Simulation summary

crystal  symmetry  system  method  mean specific surface energy [J/m²]  average isotropic surface stress (positive = tensile) [N/m]
HgTe  P3221  (11-20) surface, ending in Te over 2 Hg (out of 3 Hg) and Te and, on the other side, ending in Hg (out of 3 Hg) over 2 Te and 3 Hg  r2SCAN+rVV10  0.34  0.1